Calculated properties

crystal, space group, method, result
Nd5Ir3, I4/mcm, r2SCAN, unit cell volume (Z = 4) 802.2 Å³
MgZnSSe, I212121, PBEsol, unit cell volume 359.5 Å³; number of formula units Z 4
TaNbCN, R3m, HISS, "unit cell volume (hexagonal axes, Z = 3) 129.3 Å³"
silver(I) telluride, P21/m, PBE, unit cell volume 945.0 Å³; number of formula units Z 6
Au4Mg2SiGeS6Se2, Cm, PET-MAD-S 1.6 (machine-learned potential), unit cell volume 718.3 Å³; number of formula units Z 2
La4SeS3O4, Cm, PBEsol, unit cell volume (Z = 2) 460.8 Å³
Zr5Zn4Ga, P4/mmm, PET-MAD-S 1.6 (machine-learned potential), unit cell volume 184.2 Å³; number of atoms in the cell 10
chalcopyrite ZnGeP2, I-42d, PBEsol, unit cell volume 315.0 Å³; number of atoms in the cell 16
Fr2AsP2, Fmmm, PBEsol, unit cell volume 1497 Å³; number of formula units Z 8; volume per atom 37.43 Å³
Ti2Mo, I4/mmm, r2SCAN, unit cell volume 99.12 Å³; number of atoms in the cell 6; volume per atom 16.52 Å³
ordered LiGaSe0.5S1.5, C2, HSE06, unit cell volume 333.2 Å³; number of atoms in the cell 16
Co2Ni, C2/m, EAM (force field), unit cell volume (12 atoms) 132.9 Å³